DFT results

Compound; Space group; Theory; Result
monoclinic Zn2Ge2SbAs3; #5; MACE-MPA-0 (machine-learned potential); "cell volume V 397.4 Å³; number of formula units Z 2"
cubic lanthanum rhodium boride (LaRh3B); #221; PBE; "unit-cell volume (Z = 1) 78.37 Å³; volume per atom 15.67 Å³"
tetragonal cadmium mercury telluride (CdHgTe2); #115; PW91; "cell volume 144.7 Å³; number of atoms in the cell 4; volume per atom 36.18 Å³"
tetragonal cesium copper manganese chloride (Cs2CuMnCl6); #139; SevenNet-0 (machine-learned potential); "unit-cell volume 572.4 Å³; number of atoms in the cell 20; volume per atom 28.62 Å³"
tetragonal YBeBN; #129; PBE; "cell volume V 87.68 Å³; number of formula units Z 2"
sphalerite ZnSe; -; AM05; unit-cell volume (Z = 4) 179.3 Å³
cubic copper iodide (CuI); #225; r²SCAN+rVV10; "volume of the conventional unit cell 182.1 Å³; number of formula units Z 4; volume per atom 22.76 Å³"
orthorhombic CdHg4Se3STe; #20; r2SCAN; "unit cell volume 1192 Å³; number of formula units Z 4"
tetragonal In2PAs; #115; GFN1-xTB (tight binding); "unit cell volume 218.2 Å³; number of atoms in the cell 8; volume per atom 27.28 Å³"
BaCaRu2O6; I-42m; LDA; "cell volume V 232.9 Å³; number of formula units Z 2"
Fe5Pt2Ni3; P2/m; PET-OMat-S (machine-learned potential); "volume of the conventional unit cell (Z = 1) 124.2 Å³; volume per atom 12.42 Å³"
Ni5Pt4; I4/mmm; PBEsol; unit cell volume (Z = 2) 226.4 Å³
hexagonal Ti; #191; PET-MAD-S 1.6 (machine-learned potential); unit cell volume (3 atoms) 51.37 Å³
cubic LuCo4Au intermetallic; #216; r2SCAN; volume of the conventional unit cell (Z = 4) 332.2 Å³
LiTaO3; Cmcm; PBEsol; "cell volume 279.5 Å³; number of atoms in the cell 20; volume per atom 13.97 Å³"
orthorhombic platinum tin silicide (Pt2SnSi); #26; PBEsol; unit cell volume (8 atoms) 139.1 Å³
rhombohedral KNaSb2O6; #146; SevenNet-0 (machine-learned potential); "volume of the unit cell (hexagonal axes) 462.2 Å³; number of formula units Z 3"
cubic cobalt nitride (Co2N); #227; r2SCAN; "cell volume (48 atoms) 443.0 Å³; volume per atom 9.230 Å³"
tetragonal Mg2TeS; #115; PBE; "unit-cell volume 113.0 Å³; number of formula units Z 1; volume per atom 28.25 Å³"
Li2BaAg; P4/nmm; r2SCAN; "unit-cell volume 243.7 Å³; number of formula units Z 2"
hexagonal hafnium oxide (Hf3O); #182; r2SCAN; "unit-cell volume 137.0 Å³; number of atoms in the cell 8"
Y2Ir5B4; Cmmm; r2SCAN; unit-cell volume (Z = 2) 307.3 Å³
triclinic copper magnesium vanadium oxide (Cu3MgV4O14); #1; r²SCAN+U; volume of the unit cell (22 atoms) 294.1 Å³
LiNbO3-type MgSiO3; -; r2SCAN; "cell volume (hexagonal axes) 250.8 Å³; number of atoms in the cell 30"
cubic cesium hydride (CsH); #221; r²SCAN+rVV10; unit cell volume (Z = 1) 53.30 Å³
LiHg2TlTe4; C2; PET-OMAD-S (machine-learned potential); "unit cell volume 541.9 Å³; number of formula units Z 2; volume per atom 33.87 Å³"
PuPd2Si2; I4/mmm; PBEsol; "volume of the conventional unit cell (10 atoms) 165.8 Å³; volume per atom 16.58 Å³"
orthorhombic Ta3VIr2 intermetallic; #42; r2SCAN; "volume of the unit cell 401.4 Å³; number of atoms in the cell 24"
cubic lithium cobalt hydride (LiCoH3); #221; r2SCAN; unit-cell volume (Z = 1) 33.40 Å³
orthorhombic BeSiN2; #33; PET-OMAD-S (machine-learned potential); unit cell volume (16 atoms) 133.6 Å³
orthorhombic perovskite NdCoO3; -; PBE; "unit cell volume 222.0 Å³; number of formula units Z 4"
CdCl2-type CdBr2; #166; MACE-MPA-0+D3(BJ) (machine-learned potential); "cell volume (hexagonal axes) 256.9 Å³; number of atoms in the cell 9"